DFT results

monoclinic Rh<sub>2</sub>Al<sub>9</sub> intermetallic (space group P2<sub>1</sub>/c), neutral vacancy on the aluminum sublattice, under Al-rich growth conditions, 2a site at x = 0, y = 0, z = 0; DFT-r2SCAN; unrelaxed formation energy 1.84 eV; change of net moment 0.0 μB
orthorhombic Y<sub>3</sub>Rh<sub>3</sub>Ga<sub>8</sub> intermetallic (space group Immm), neutral vacancy on the yttrium sublattice, under Y-rich growth conditions, 2a site at x = 0, y = 0, z = 0; DFT-r2SCAN; unrelaxed formation energy 3.91 eV; change of net moment 0.0 μB
tetragonal barium holmium palladium oxide (BaHo<sub>2</sub>PdO<sub>5</sub>) (space group P4/mbm), neutral vacancy on the holmium sublattice, μ_Ho at the Ho-rich limit; DFT-r2SCAN; unrelaxed formation energy 13.88 eV
orthorhombic potassium gallium hydride (KGaH<sub>2</sub>) (space group Cmcm), neutral vacancy on the gallium sublattice, μ_Ga at the Ga-rich limit; DFT-r2SCAN; unrelaxed formation energy 4.65 eV; change of net moment 1 μB
yttrium aluminium monoclinic (YAM), neutral vacancy on the aluminum sublattice, lattice site 4e, (x, y, z) = (0.22, 0.18, 0.63), at the Al-rich chemical potential; DFT-r2SCAN; unrelaxed formation energy 13.12 eV; change of net moment 1 μB
orthorhombic W<sub>2</sub>C (ditungsten carbide) (space group Pbcn), neutral vacancy on the tungsten sublattice, μ_W at the W-rich limit; DFT-r2SCAN; unrelaxed formation energy 2.13 eV; change of net moment 0.0 μB
monoclinic niobium oxide (Nb<sub>12</sub>O<sub>29</sub>) (space group C2/m), neutral vacancy on the oxygen sublattice, under O-rich growth conditions, 2a site at x = 0, y = 0, z = 0; DFT-r2SCAN; unrelaxed formation energy 6.43 eV; change of net moment 1.9 μB
SrIrO4 (space group C2/c), neutral Sr vacancy, Sr-rich; DFT-r2SCAN; unrelaxed formation energy 9.44 eV; change of net moment 0.0 μB
monoclinic lanthanum vanadium oxide (LaV<sub>3</sub>O<sub>9</sub>) (space group P2<sub>1</sub>/m), neutral vacancy on the oxygen sublattice, Wyckoff position 4f at (0.28, 0.11, 0.78), in the O-rich limit; DFT-r2SCAN; unrelaxed formation energy 4.23 eV; change of net moment 0.0 μB
θ-Al2O3 (space group C2/m), neutral O vacancy, site 4i at 0.5 0 0.76, O-rich; DFT-r2SCAN; unrelaxed formation energy 7.12 eV; change of net moment 0.0 μB
orthorhombic lanthanum rhodium germanide (La<sub>3</sub>Rh<sub>4</sub>Ge<sub>4</sub>) (space group Immm), neutral vacancy on the germanium sublattice, Wyckoff position 4i (0, 0, 0.45), Ge-rich limit; DFT-r2SCAN; unrelaxed formation energy 2.36 eV; change of net moment 0.0 μB